Calculated properties

According to SevenNet-l3i5 (machine-learned potential), AlMoWNi [F-43m, no. 216] has a volume of the unit cell (16 atoms) of 230.0 Å³. According to PBEsol, SnSiP2 [I-42d, no. 122] has a unit cell volume of 330.8 Å³ and a number of atoms in the cell of 16.